Calculated properties

Sr<sub>3</sub>Cr<sub>2</sub>Ge<sub>3</sub>O<sub>12</sub> [#230], T = 300 K / r2SCAN+U / median heat-carrier MFP: 97 nm / median group velocity v<sub>g</sub> of the heat carriers: 3.5 km/s / median phonon lifetime (heat-carrying modes): 25 ps